Sr8Mg2Ga (C2/m) was studied in r²SCAN, where its stiffness coefficient c11 equals 25.0 GPa, its stiffness coefficient c12 equals 10.0 GPa, its stiffness coefficient c13 equals 11.2 GPa, its stiffness coefficient c22 equals 30.2 GPa, its stiffness coefficient c23 equals 11.4 GPa and its stiffness coefficient c33 equals 28.2 GPa.

C₁₆H₃₀Al₂N₂O₂ (P1̄) was studied in r2SCAN+rVV10 shifted to the HSE06 gap, where its photon energy at which the direct absorption coefficient reaches 1 μm⁻¹ equals 3.66 eV, its calculated E_onset − Eg equals 0.05 eV, its photon energy at which the direct absorption coefficient reaches 10 μm⁻¹ equals 3.76 eV, its absorption coefficient at 589 nm from direct transitions equals 0.00 per μm and its maximum theoretical PV efficiency for a 0.5-micrometer-thick absorber (direct absorption only) equals 0.7 %.

intermetallic BaMg₂CoGa (P4/mmm) was studied in r²SCAN, where its orbital-resolved DOS at EF for Ba 5d (eV⁻¹ per Ba atom) equals 0.73, its orbital-resolved DOS at EF for Co 3d (eV⁻¹ per Co atom) equals 0.30, its orbital-resolved DOS at EF for Ga 4s (eV⁻¹ per Ga atom) equals 0.008 and its orbital-resolved DOS at EF for Ga 4p (eV⁻¹ per Ga atom) equals 0.21.

BaO₈SiV₂ (P3̄) (at a temperature of 600 K) was studied in r²SCAN, where its 50% thermal conductivity accumulation frequency at 100 nm grain size equals 155 cm^-1 and its 90% thermal conductivity accumulation frequency at 100 nm grain size equals 491 cm^-1.

Within HSE, a vacant barium site in BaGe₂O₅ (Cmce) is found to have a double acceptor level (−1/−2) above Ev of 1.03 eV and a double acceptor level (−1/−2) below Ec of 2.88 eV.

intermetallic BaLa₂In₃ (P4/mmm) was studied in r²SCAN, where its volume-normalized absorption cross section of a small nanosphere in water (400–700 nm) equals 23 μm²/μm³ and its volume-normalized absorption cross section of a small nanosphere in water (700–1350 nm) equals 4.8 μm²/μm³.

Within r²SCAN, intermetallic MnFe (C2/m) is found to have an E_f of 0.2 eV atom⁻¹.

As₂BIn₄PSb₂ (Cm) ((001)-plane biaxial strain: -2.4%) was studied in HSE, where its calculated E_gap equals 0.4 eV.